1. YP5 [P21/m]: DFT (r2SCAN) E above hull 0.0 meV atom⁻¹, cohesive energy E_c 4.16 eV per atom, density 3.30 g/cm3
2. LaScF6 [Fm-3m], (110) surface, ending in 2 F over LaScF2: DFT (r2SCAN) F surface-atom displacement along the outward normal, referenced to the slab center -0.10 Å
3. HfTiGe2O8 [Cmm2]: mBEEF (remark: doubtful: it includes the strain energy of another functional's geometry) formation energy per atom -2.64 eV per atom
4. HfZrAsP [R3m]: r2SCAN+SOC computed energy gap 0.00 eV
5. Ag3(SeO4)F [P-43m]: DFT (r2SCAN) density of states effective mass for electrons 0.35 m_e, conduction band effective density of states N_c at 300 K 5.1e+18 cm⁻³, splitting between the lowest and second-lowest conduction bands 4.63 eV, hole effective mass 2.0 m_e, density of states effective mass of holes 3.8 m_e, effective density of states at the valence band edge at 300 K 1.8e+20 cm⁻³
6. La-Pd-Ga compound LaPdGa6 [P4/mmm]: DFT (r2SCAN) V_zz at the La nucleus 2.81 ×10²¹ V/m², quadrupole asymmetry parameter for lanthanum 0.00, La quadrupolar coupling constant C_Q (absolute value) 14.0 MHz, max. NQR freq. (La) 3.00 MHz
7. HgSiTe3 [C2/m]: r2SCAN+rVV10 nearest-neighbour bond length d(Si–Te) 2.52 Å, nearest-neighbour bond length d(Hg–Te) 2.86 Å
8. barium aluminum oxide Ba3AlO [Pm-3m], (111) face, top layer half a layer of O, then Ba3Al: r2SCAN+rVV10 workfunction 2.70 eV
9. Fe-Co compound Fe2Co [I4/mmm], isolated Cu impurity: DFT (r2SCAN) ΔH_sol(Cu) 0.67 eV, heat of solution of copper at its solubility limit 0.67 eV, V(cell with one Cu solute) − V(pristine cell) 1.1 Å^3, enthalpy of solution at saturation relative to that from the pure element 0.00 eV
10. Al(IO3)3 [P63], T = 300 K: DFT (r2SCAN) third- to second-order force ratio F_3/F_2 in percent at classical thermal displacements 15, percentage of the inverse lifetime of heat-carrying phonons due to four-phonon collisions 8, 100 × κ_C/(κ_P + κ_C) 12
11. Sr(SCN)2 [C2/c]: r2SCAN+rVV10 B_0 30 GPa
12. Sn2Ge13Si [P3m1], +5.4% shear strain between [0001] and [11-20]: AM05 computed energy gap 0.00 eV
13. WCrRh6 [P4/mmm]: DFT (r2SCAN) per-atom electron population of the occupied W(5d) states 4.7, tungsten 5d band centre (filled states only, Fermi level at zero) -3.52 eV, per-atom electron population of the occupied Cr(3d) states 4.9, chromium 3d band centre (filled states only, Fermi level at zero) -2.14 eV, per-atom electron population of the occupied Rh(4d) states 8.2, rhodium 4d band centre (filled states only, Fermi level at zero) -3.15 eV
14. SrLaSbTe [R3m]: r2SCAN+rVV10 volume 36.2 A^3/atom
15. rhodium tin sulfide Rh2SnS3 [P-3m1], 119Sn Mössbauer spectroscopy: DFT (r2SCAN) Sn isomer shift δ (vs. CaSnO3 or SnO2) 2.56 mm/s, quadrupolar splitting for Sn 0.80 mm/s, V_zz at the Sn nucleus -9.62 ×10²¹ V/m², quadrupole asymmetry parameter for tin 0.00
16. SrCaNi(PO4)2 [P-1]: r2SCAN+U thermal-conductivity-weighted median phonon mean free path Λ_50 at 300 K (Boltzmann transport, r2SCAN with Hubbard U) 17.3 nm, four-phonon scattering fraction for heat-carrying modes at 300 K from the Boltzmann transport equation with r2SCAN+U 12.0 %